Computed values

According to SevenNet-0 (machine-learned potential), rubidium hexafluoroiridate(V) in R-3m, rhombohedral has a GH of 3.32 GPa, a Young's modulus E in the Hill approximation of 9.26 GPa, an elastic tensor component C11 of 21.98 GPa, an elastic tensor component C12 of 12.34 GPa, an elastic tensor component C13 of 8.45 GPa and an elastic tensor component C33 of 29.29 GPa. According to HSE06+D3(BJ), NbS2H in R3m, rhombohedral has a GH of 50.66 GPa, a Young's modulus E in the Hill approximation of 123.6 GPa, an elastic tensor component C11 of 271.7 GPa, an elastic tensor component C12 of 79.54 GPa, an elastic tensor component C13 of 12.36 GPa and an elastic tensor component C33 of 71.02 GPa. According to PET-OMat-S (machine-learned potential), CoAu3Ni3 in Imm2, orthorhombic has a GH of 38.40 GPa, a Young's modulus E in the Hill approximation of 106.5 GPa, a νH of 0.387, an isotropic aggregate VP of 3.857 km/s, a shear sound speed (polycrystalline) of 1.654 km/s and a θD^el of 231.1 K. According to PET-OMAD-S (machine-learned potential), YAu4CuGa2 in P4/mmm, tetragonal has a GH of 20.86 GPa, a Young's modulus E in the Hill approximation of 58.83 GPa, an elastic tensor component C11 of 147.1 GPa, an elastic tensor component C12 of 78.61 GPa, an elastic tensor component C13 of 101.2 GPa and an elastic tensor component C33 of 126.2 GPa. According to r2SCAN, KMgCl3 in Pm-3m has a GH of 21.33 GPa, a Young's modulus E in the Hill approximation of 53.41 GPa, an elastic tensor component C11 of 66.71 GPa, an elastic tensor component C12 of 20.45 GPa and an elastic tensor component C44 of 20.21 GPa. At the MACE-MPA-0 (machine-learned potential) level, YNbAl4 in F-43m, cubic shows a GH of 78.67 GPa, a Young's modulus E in the Hill approximation of 195.2 GPa, an elastic tensor component C11 of 227.6 GPa, an elastic tensor component C12 of 74.17 GPa, an elastic tensor component C44 of 79.99 GPa and a νH of 0.240. According to PET-OMat-S (machine-learned potential), W4Ni3 in P6/mmm has a GH of 108.3 GPa, a Young's modulus E in the Hill approximation of 285.7 GPa, an elastic tensor component C11 of 429.9 GPa, an elastic tensor component C12 of 226.9 GPa, an elastic tensor component C13 of 132.6 GPa and an elastic tensor component C33 of 526.7 GPa. According to SevenNet-0 (machine-learned potential), ZrNiSi2 in Pmn21, orthorhombic has a GH of 44.63 GPa, a Young's modulus E in the Hill approximation of 121.6 GPa, a νH of 0.363, an isotropic aggregate VP of 5.911 km/s, a shear sound speed (polycrystalline) of 2.744 km/s and a θD^el of 377.9 K. According to LDA, CaH2CdO2Cl2 in P3m1, trigonal has a GH of 20.89 GPa, a Young's modulus E in the Hill approximation of 55.88 GPa, an elastic tensor component C11 of 99.84 GPa, an elastic tensor component C12 of 50.58 GPa and an elastic tensor component C13 of 40.20 GPa. According to MACE-MPA-0 (machine-learned potential), KBa2PO in P4/mmm, tetragonal has a GH of 24.31 GPa, a Young's modulus E in the Hill approximation of 61.68 GPa, an elastic tensor component C11 of 86.44 GPa, an elastic tensor component C12 of 31.35 GPa, an elastic tensor component C13 of 16.92 GPa and an elastic tensor component C33 of 97.08 GPa. At the MACE-MPA-0 (machine-learned potential) level, CoPd4Ni2Fe in P4mm shows a GH of 77.66 GPa, a Young's modulus E in the Hill approximation of 203.2 GPa, an elastic tensor component C11 of 286.2 GPa, an elastic tensor component C12 of 84.11 GPa, an elastic tensor component C13 of 151.2 GPa and an elastic tensor component C33 of 248.0 GPa.